Task: estimate the PET-MAD-S 1.6 (machine-learned potential) result for Al₂AsP (space group Pm).
Answer: conventional cell volume 260.3 Å³ and number of formula units Z 3

Task: estimate the r²SCAN+rVV10 result for GaLaPd (space group C2/m).
Answer: unit-cell volume 260.7 Å³ and number of formula units Z 4